Simulation summary

C12H24Cl2CuMn2N4O8 (space group P-1)
functional: r2SCAN+rVV10
average Bader volume per N atom: 12.8 Å³
average Bader volume per H atom: 5.5 Å³
average Bader volume per Cu atom: 10.7 Å³
average Bader volume per Mn atom: 10.8 Å³
average Bader volume per C atom: 7.1 Å³
average Bader volume per O atom: 16.1 Å³